Calculated properties

Formula & Symmetry & System & Method & Remark & Result \\
\hline
BaCa$_{4}$Mg$_{2}$ & Cmmm, #65 & - & r2SCAN & - & electron occupation of the 5p subshell per barium atom 6.0; occupied Ba 5p band center relative to the Fermi level -14.52 eV \\
La$_{3}$Al$_{4}$Ge$_{6}$ & P-3m1, #164 & - & r2SCAN & - & absorptive part of the interband relative permittivity at 3 eV 16; absorptive part of the interband relative permittivity at 5 eV 9.4 \\
C$_{2}$H$_{8}$Cl$_{2}$CoN$_{4}$S$_{2}$ & Cc, #9 & - & r2SCAN+rVV10 & - & energy above the ground-state hull 115 meV per atom; energy of cohesion 3.94 eV atom⁻¹; ρ 1.96 g/cm3 \\
orthorhombic ZnGeN$_{2}$ & - & neutral Zn monovacancy (V$_{Zn}$), under zinc-rich conditions & r2SCAN & - & energy of formation 5.4 eV \\
Y$_{4}$CuAg$_{2}$Al & R-3m, #166 & - & r2SCAN & - & colour parameter L* 72; color coordinate a* 2; yellowness (b*) 5; C* 5 \\
Sr$_{2}$InTiS$_{5}$ & Cmc2$_{1}$, #36 & - & r2SCAN shifted to the HSE06 gap & - & refractive index n along [100] at λ = 589 nm 2.46; refractive index n along [010] at λ = 589 nm 2.36; n (E ∥ c, λ = 589 nm) 2.34 \\
AgBi$_{2}$RhO$_{6}$ & R3, #146 & - & r2SCAN & - & main component V$_{zz}$ of the EFG tensor at Ag 4.92 ×10²¹ V/m²; asymmetry parameter of the electric field gradient at Ag 0.00; main component V$_{zz}$ of the EFG tensor at Rh 0.43 ×10²¹ V/m²; asymmetry parameter of the electric field gradient at Rh 0.00 \\
ilmenite-type ZnTiO3 & R-3 & +2.4% biaxial strain in the (0001) plane & r2SCAN+D3(BJ)-ATM & - & strain energy E$_{s}$ 15.44 meV per atom; mean in-plane stress (negative in compression) 9.887 GPa \\
C20H12I2N4O4 & Cc & - & LDA & - & computed direct band gap 1.054 eV \\
C$_{2}$H$_{12}$FeN$_{10}$O$_{6}$ & P-1, #2 & - & r2SCAN+rVV10 & - & ratio of absorption cross-section to particle volume for a small sphere suspended in water at wavelengths of 400 to 700 nm 3.9 μm²/μm³; ratio of absorption cross-section to particle volume for a small sphere suspended in water at wavelengths of 700 to 1350 nm 0.13 μm²/μm³ \\
a-Si–Al–Ba–O–N (24.9 at.% Si, 8.8 at.% Al, 4.6 at.% Ba, 50 at.% O and 11.7 at.% N) & - & - & r2SCAN+rVV10 & a learned potential made the glass & mass density 3.087 g/cm3; modulus of elasticity in tension 88.080 GPa; avg. CN of cations 4.569; average bond length d$_{avg}$ 1.967 Å; energy of formation from the elements -2.677 eV atom⁻¹ \\
Al$_{6}$Ge$_{5}$ & R-3c, #167 & (10-11) slab & r2SCAN & - & surface formation energy 0.9 J/m^2 \\
NiCo$_{5}$S$_{8}$ & F-43m, #216 & (111) slab, terminated by a half layer of Co, with Co and 3 S beneath & r2SCAN & - & workfunction 4.8 eV \\
WSi$_{2}$/Si (110) contact, with Er segregated at the interface & - & - & r2SCAN & - & interface energy 1.13 J/m^2 \\
ZnPt$_{2}$AuO$_{6}$ & Cmmm, #65 & (010) slab, terminated by a half layer of ZnAu, with 2 O beneath & r2SCAN & - & surface relaxation Δz of the outer Zn atoms (relative to the slab center, outward positive) -0.80 Å; surface relaxation Δz of the outer Au atoms (relative to the slab center, outward positive) 0.17 Å \\
LiAgS & Fddd, #70 & - & r2SCAN & - & electron m* (∥ b) 0.20 mₑ; electron effective mass m$_{e}$* along the c direction 0.27 mₑ; effective mass of electrons along the crystallographic a axis 0.50 mₑ \\
TiIr$_{3}$ (100)/cubic C (100) junction & - & - & r2SCAN+rVV10 & - & shortest interatomic distance across the interface 2.01 Å \\
Mg$_{8}$Pt$_{2}$Ge & Immm, #71 & - & r2SCAN & - & Fermi-level DOS projected onto Pt 5d orbitals (per eV per Pt atom) 0.14; Fermi-level DOS projected onto Ge 4s orbitals (per eV per Ge atom) 0.047; Fermi-level DOS projected onto Ge 4p orbitals (per eV per Ge atom) 0.47 \\
Na$_{2}$ReF$_{6}$ & P4$_{2}$/mnm, #136 & - & r2SCAN & - & DOS effective mass m$_{d}$* of the conduction band 11 mₑ; conduction band effective density of states N$_{c}$ at 300 K 9.5e+20 per cm³; energy offset of the next same-spin conduction band 0.00 eV; energy offset to the CBM of the other spin channel 1.51 eV; valence-band hole effective mass 18 mₑ; hole density-of-states effective mass 11 mₑ \\
cubic MgO$_{2}$ & - & ε_[001] = -3%, uniaxial & PBEsol & - & wavenumber of the lowest-lying optical phonon at the Brillouin zone centre (negative if imaginary) 212.5 cm⁻¹ \\
HfZrZn & P6$_{3}$/mmc, #194 & - & PET-OMat-S (machine-learned potential) & - & wavenumber of the lowest-lying optical phonon at the Brillouin zone centre (negative if imaginary) 74.33 cm⁻¹ \\
Hf$_{3}$GeO$_{8}$ & I-42m, #121 & O monovacancy (V$_{O}$), Wyckoff 8i, x = 0.21, y = 0.21, z = 0.41, growth conditions giving the defect its lowest formation energy & r2SCAN with HSE06 band edges & - & formation energy (E$_{F}$ = E$_{g}$/2) 1.49 eV \\
TaN-ended Ta$_{2}$N (10−11)/CuAu (101) interface & - & - & r2SCAN+rVV10 & - & work of separation 2.46 J/m^2; W$_{adh}$ (upper limit 2 × metal surface energy) 2.46 J/m^2; Young–Dupré contact angle 41.7 degrees; interfacial distance 1.97 Å \\
3C-SiC & F-43m, #216 & Sr incorporated on the Si sublattice (Sr$_{Si}$), optimal growth conditions for forming the defect & r2SCAN with HSE06 band edges & - & formation energy (E$_{F}$ = E$_{g}$/2) 7.68 eV \\
Cs2LiCeF6 & Fm-3m & - & r2SCAN+U shifted to the HSE06 gap & - & RI (long-wavelength limit) 1.51; ε$_{∞}$ 2.28; refractive index at a wavelength of 589 nm 1.52; Abbe number V$_{d}$ 97; direct absorption onset at α = 1 μm⁻¹ 6.62 eV; computed excess of the optical onset over the energy gap 1.54 eV \\
ordered Mg$_{0.75}$Zn$_{0.25}$Se & P-43m, #215 & (110) slab & band alignment in G0W0 (on r2SCAN's bands) & - & surface IP (G0W0) 7.64 eV; EA (G0W0, most stable surface) 3.60 eV \\
La$_{6}$In$_{5}$Sn & Cmmm, #65 & - & r2SCAN & - & unscreened Drude plasma frequency ħω_p 2.94 eV; lowest principal unscreened plasma frequency 2.83 eV; lowest plasmon energy 11.66 eV; Q$_{LSP}$ (−ε′/ε″) at 633 nm 0.34; solar absorptance of an opaque sample 38 %; daylight transmittance of a 10 nm film 24 % \\
FrBa$_{2}$Ni$_{2}$F$_{9}$ & R3m, #160 & - & r2SCAN+U & - & net magnetization 0.0 μB/atom \\
Al$_{4}$SnSe$_{7}$ & Pc, #7 & Se-on-Sn antisite (Se$_{Sn}$) & r2SCAN+rVV10 with HSE06 band edges & - & double acceptor level (-/2-) above E$_{v}$ 1.45 eV; double acceptor level (-/2-) below E$_{c}$ 1.76 eV; transition level (2-/4-) above E$_{v}$ 2.50 eV; transition level (2-/4-) below E$_{c}$ 0.71 eV \\
Y6Ir4AgAu & I4/mmm & - & r2SCAN & - & wavenumber of the lowest-lying optical phonon at the Brillouin zone centre (negative if imaginary) 49.65 cm⁻¹ \\
cuprite (Cu$_{2}$O) & - & vacancy–H defect pair (V$_{O}$–H$_{i}$) & HSE06 & - & metastable acceptor ionization energy (0/-) 1.31 eV; metastable acceptor level (0/-) below E$_{c}$ 0.72 eV \\
LaAg$_{3}$P$_{2}$S$_{8}$ & C2/c, #15 & - & r2SCAN & - & elastic constant C$_{44}$ 14.5 GPa; elastic constant C$_{55}$ 15.0 GPa; elastic constant C$_{66}$ 9.0 GPa; elastic constant C$_{15}$ -1.8 GPa; elastic constant C$_{25}$ -4.4 GPa; elastic constant C$_{35}$ 1.5 GPa \\